- Hf2MnNi9 [P4/mmm]: DFT (r2SCAN) energy above the convex hull 38 meV atom⁻¹, cohesion energy 5.18 eV/atom, electronic density of states at the Fermi level N(E$_{F}$) 0.39 per eV per atom, Sommerfeld parameter γ from the bare DOS at E$_{F}$ 11.2 mJ/(mol K²), ρ 10.7 g/cc, formation energy with SOC -0.368 eV/atom
- MnGaIn [Amm2]: PBEsol+DMFT Sommerfeld constant 49.32 mJ/(mol K²)
- Mn$_{2}$FeCoC$_{4}$ [I-4, #82], -3.6% uniaxial strain along [001]: PBEsol+DMFT Sommerfeld constant 25.776 mJ/(mol K²)
- ordered Ga$_{0.5}$Al$_{1.5}$O$_{3}$ [P-1, #2]: DFT (r2SCAN) S$_{vib}$ at 50 K 1.5 J/(mol K), S$_{vib}$ at 100 K 9.0 J/(mol K), S$_{vib}$ at 200 K 34.5 J/(mol K), S$_{vib}$ at 298 K 62.5 J/(mol K), S$_{vib}$ at 600 K 131.0 J/(mol K), S$_{vib}$ at 1000 K 190.0 J/(mol K)